First-principles data

r²SCAN predicts that orthorhombic CrMnB3 (space group Cmcm) has a unit-cell volume (20 atoms) of 191.2 Å³.

GGA-PBE gives CsBaBi (space group Pnma) a unit-cell volume (12 atoms) of 620.6 Å³.

r2SCAN+rVV10 predicts that triclinic Zr(HPO4)F2 (space group P-1) has a cell volume of 209.0 Å³ and a number of atoms in the cell of 18.

GGA-PBEsol gives cubic magnesium telluride (space group Fm-3m) a cell volume V (Z = 4) of 206.0 Å³.

r²SCAN predicts that cubic LiSn3 (space group Pm-3m) has a unit cell volume of 98.36 Å³ and a number of atoms in the cell of 4.

r2SCAN+rVV10 gives rhombohedral Sc6F11 (space group R-3m) a conventional cell volume (hexagonal axes, Z = 3) of 1521 Å³.

LAK predicts that trigonal SiGe (space group P3m1) has a cell volume V of 132.9 Å³, a number of formula units Z of 3 and a volume per atom of 22.15 Å³.

PET-OMat-S (machine-learned potential) predicts that hexagonal YPtSn (space group P-62m) has a unit cell volume (9 atoms) of 198.1 Å³ and a volume per atom of 22.01 Å³.

HSE06 predicts that Li3TaSe3S (space group Cm) has a unit cell volume (16 atoms) of 389.1 Å³ and a volume per atom of 24.32 Å³.

LDA gives tetragonal Be4CdS5 (space group I-4m2) a unit cell volume of 309.6 Å³, a number of formula units Z of 2 and a volume per atom of 15.48 Å³.

r2SCAN+D3(BJ) gives rhombohedral RbK2ScCl6 (space group R-3) a unit cell volume (hexagonal axes) of 937.8 Å³ and a number of atoms in the cell of 30.

GGA-PBE gives wurtzite copper(I) chloride (space group P63mc) a unit cell volume (Z = 2) of 79.91 Å³.

rev-vdW-DF2 predicts that trigonal HfPtSSe3 (space group P3m1) has a volume of the conventional unit cell (Z = 1) of 138.8 Å³ and a volume per atom of 23.13 Å³.

GGA-PBEsol gives MgRePd6 (space group I4mm) a unit cell volume of 234.4 Å³, a number of atoms in the cell of 16 and a volume per atom of 14.65 Å³.

MACE-MPA-0+D3(BJ) (machine-learned potential) predicts that BiSb3Te6 (space group Cm) has a unit cell volume of 657.8 Å³, a number of atoms in the cell of 20 and a volume per atom of 32.89 Å³.

optB88-vdW gives orthorhombic tungsten disilicide (space group Fddd) a unit cell volume (Z = 8) of 331.2 Å³.

PET-OMat-S (machine-learned potential) predicts that Au2ZnSiS3Se (space group Cm) has a unit cell volume of 378.9 Å³ and a number of atoms in the cell of 16.

PET-OMAD-S (machine-learned potential) predicts that orthorhombic K2Zn3P2I2 (space group Ima2) (remark: doubtful) has a cell volume V (Z = 4) of 1009 Å³.

r²SCAN gives cubic CsGaF3 (space group Fm-3m) a conventional cell volume of 716.0 Å³, a number of formula units Z of 8 and a volume per atom of 17.90 Å³.

GGA-PBEsol gives monoclinic Ca2CrNbO6 (space group C2/m) a cell volume of 226.7 Å³ and a number of atoms in the cell of 20.

r²SCAN gives triclinic Rb4NaGeO3(NH)(NH2) (space group P-1) a unit cell volume of 500.4 Å³ and a number of atoms in the cell of 28.

LDA predicts that orthorhombic nickel monosilicide (space group Pnma) has a unit cell volume (8 atoms) of 91.70 Å³ and a volume per atom of 11.46 Å³.

PET-OMAD-S (machine-learned potential) predicts that hexagonal SrInBi (space group P63/mmc) has a unit cell volume (Z = 2) of 191.7 Å³.

r2SCAN+rVV10 predicts that trigonal CaNa2S2 (space group P-3m1) has a cell volume of 111.9 Å³ and a number of atoms in the cell of 5.